crystal  space group  case  functional  remark  result  experiment
Sr4V4O11  Pm  -  r2SCAN+U  -  formation enthalpy -2.87 eV/atom  -
Ba4MnSb3O12  Im-3m  at 300 K  r2SCAN+U  metallic, and in good metals electrons carry most of the heat; the lattice part leaves out scattering by electrons, so may be too high  lattice contribution to thermal conductivity in the isotopically pure limit 3.7 W/(m·K); CV 2.48 MJ/(m³ K); anharmonic linewidth/frequency (heat-capacity-weighted, %) 3.1; cubic force at classical thermal amplitudes (% of harmonic) 18  -
Na2TlSbF6  R3  -  DFT-HSE06  -  theoretical Eg^dir 5.48 eV; theoretical band gap in the presence of spin-orbit coupling 5.23 eV; theoretical direct band gap with SOC 5.35 eV  -
BaGa(BO3)F2  P6_3/m  self-trapped electron polaron  DFT-r2SCAN  -  energy gain upon self-trapping 0.61 eV; Ec − Et 2.76 eV; lattice distortion energy 2.15 eV; barrier height for site-to-site hopping 0.61 eV  -
PrPt2  Fd-3m  -  DFT-r2SCAN  -  electric field gradient Vzz at Pr 0.00 ×10²¹ V/m²  -
Sc3Zr3MnSb2  P-62m  Re substituting for Mn, 25% Re  DFT-PBEsol  -  mean density of states in a window of roughly ±0.4 eV centred on EF 1.096 states/eV per atom; spin polarization near EF 0.63 %; net μ_spin per cell 1.577 Bohr magnetons; max. atomic spin moment ms 0.548 Bohr magnetons  -
GaOF  P4_12_12  -  derived from G0W0 from r2SCAN  -  theoretical smallest direct gap from G₀W₀, neglecting the electron–hole interaction 5.95 eV  -
InSb2Te4  R-3m  -  r2SCAN, from the Fermi surface  -  mean free-carrier plasma frequency ωpl 2.54 eV  -
LaYSc6  P-6m2  -  DFT-r2SCAN  -  imaginary part of the interband dielectric function at 3 eV 8.5; imaginary part of the interband dielectric function at 5 eV 5.0  -
Li3AlF6  C2/c  -  DFT-r2SCAN  -  Al–F nearest-neighbor distance 1.79 Å; Li–F nearest-neighbor distance 1.82 Å  -
Fm-3m LuN(100) on R-3c MgCO3(10-14)  -  -  r2SCAN+rVV10  -  work of interfacial separation 0.53 J/m²; shortest nearest-neighbor distance across the interface 2.30 Å; interface dipole Δ 0.12 eV  -
La3Pt2AuIn3  P-62m  -  DFT-r2SCAN  -  magnitude of CQ(In) 129 MHz; highest In NQR frequency 21.4 MHz  -
GeAsTe3  P-31m  -  r2SCAN+rVV10  -  convex hull distance ΔE_hull 15 meV per atom; atomization energy per atom 2.94 eV/atom; density 5.78 g cm⁻³; ΔEf with SOC -0.014 eV/atom  -
ScFe2In  Pmma  -  DFT-r2SCAN  -  mean Bader atomic volume of scandium 12.4 Å3; mean Bader atomic volume of iron 14.7 Å3; mean Bader atomic volume of indium 26.8 Å3  -
Zn2OSe  I-42d  -  DFT-r2SCAN  -  volume 16.4 Å^3/atom  -
2H-SiC  -  -  r2SCAN, averaged at 300 K, over all directions  -  direction-averaged hole mass 1.20 m_0  SiC (6H, P63mc): hole mass 1 m_e
BaYAgTe2Se  Cmcm  calculated at 300 K  r2SCAN+rVV10  -  heat-carrier mean free path (median) 28 nm; median phonon group velocity (heat-carrying modes) 1.7 km/s; τ_median of heat-conducting phonons 16 ps  -
MoPt  Pmma  -  HISS  -  lowest ω_opt(Γ) (< 0 if imaginary) 104.8 cm-1  -
Ta3C2  P-3m1  -  DFT-r2SCAN  -  mean Bader atomic volume of tantalum 13.8 Å3; mean Bader atomic volume of carbon 11.2 Å3  -
LaYP2  R-3m  -  DFT-r2SCAN  -  volume 25.3 Å^3/atom  -
C4H7NO4  P2_1  -  r2SCAN+rVV10  -  conduction-band effective mass 3.90 m_0  -
Ca8Rh2Au3  Cmmm  -  DFT-r2SCAN  -  CIELAB lightness 81; CIELAB a* 2; CIELAB yellow-blue coordinate b* 6; metric chroma C*ab 6  -
Ag2InGaO4  P-3m1  -  DFT-r2SCAN  -  volume 13.3 Å^3/atom  -
Ga4SnO8  C2/m  -  an optimally tuned hybrid (PBE-based)  -  tuned amount of Fock exchange in the short range 26.4 %; spread of the WF selected for tuning 0.95 Å²  -
amorphous silicon calcium yttrium oxide (Si0.56Ca0.32Y0.12O1.62)  -  -  r2SCAN+rVV10  a learned potential made the glass  minimum thermal conductivity κ_min at room temperature from the Cahill model 1.0 W/(m·K); high-temperature minimum thermal conductivity (Cahill model) 1.2 W/(m·K); longitudinal speed of sound 5.81 km/s; shear wave velocity 3.20 km/s  -
Gd4Hf3O12 (1 1 1) surface  P-1  O termination above O and O  DFT-r2SCAN  -  surface formation energy 1.00 J/m²  -
SrCuH4  I4/mcm  -  SCAN  -  mean density of states in a window of roughly ±0.4 eV centred on EF 0.320 states/eV per atom  -
AgNb(PO4)2  C2/m  -  DFT-r2SCAN  -  electric field gradient Vzz at Ag -17.7 ×10²¹ V/m²; ηQ(Ag) 0.02; electric field gradient Vzz at Nb 3.19 ×10²¹ V/m²; ηQ(Nb) 0.64; magnitude of CQ(Nb) 24.6 MHz; highest Nb NQR frequency 3.97 MHz  -
CsNa2Hg2F7  I4/mmm  -  r2SCAN+SOC  -  valence-band spin splitting 0.00 meV; valence-band spin-splitting constant 0.00 eV Å; CB spin splitting 0.00 meV; spin-splitting coefficient αCB 0.00 eV Å  -
KAg2PCl6  R3  +3% (0001) biaxial strain  vdW-DF2  -  conduction-band effective mass 0.82 m_0  -
monoclinic Ni3Sn4(001) grown on tetragonal AlGaAs2(001) [zincblende (100)]  -  -  r2SCAN+rVV10  this method failed a lab check: work of separation  work of interfacial separation 1.17 J/m²  -
FeBO3  P6_3/mmc  -  r2SCAN+U  -  maximum local spin magnetic moment μ_spin within a sphere 4.04 Bohr magnetons; energy of the most stable non-altermagnetic spin configuration with respect to the most stable altermagnetic one -16 meV per magnetic atom  FeBO3 (R-3c): ordered moment 4.7 μB (for Fe, 77 K)